Simulation summary

zirconium trisulphide (space group P21/m, No. 11) was studied in HSE06+D3, where its cell volume V (8 atoms) equals 168.8 Å³ and its volume per atom equals 21.10 Å³.

Within PET-OMAD-S (machine-learned potential), B3Sb2As (space group Imm2, No. 44) is found to have a cell volume V (12 atoms) of 195.8 Å³.

TiMoSi2C4 (space group P3m1, No. 156) was studied in vdW-DF2, where its cell volume V equals 99.05 Å³ and its number of formula units Z equals 1.

perovskite YTiO3 (space group Pnma, No. 62) was studied in DFT-r2SCAN, where its volume of the unit cell (20 atoms) equals 230.0 Å³ and its volume per atom equals 11.50 Å³.

Rb2HfF6 (space group P-3m1) was studied in DFT-r2SCAN, where its cell volume V (9 atoms) equals 154.2 Å³.

Within DFT-HSE06, PbGeTe4 (space group I422, No. 97) is found to have a volume of the unit cell of 369.1 Å³ and a number of formula units Z of 2.

cesium cadmium selenide (Cs2CdSe2) (space group Ibam, No. 72) was studied in DFT-HSE06, where its unit cell volume equals 787.2 Å³ and its number of atoms in the cell equals 20.

TiNiSb (space group F-43m) was studied in vdW-DF2, where its cell volume equals 228.1 Å³, its number of formula units Z equals 4 and its volume per atom equals 19.01 Å³.